First-principles data

[r²SCAN] beta-ZrSi [Cmcm], dilute Ag solute: ΔH_sol(Ag on Si site) = 0.68 eV, ΔH_sol(Ag on Si site) at saturation = 0.68 eV, relaxation volume of Ag on the Si site = 7.9 Å3, binding energy E_bind of the Ag–vacancy pair (Ag on the Si sublattice) = -0.35 eV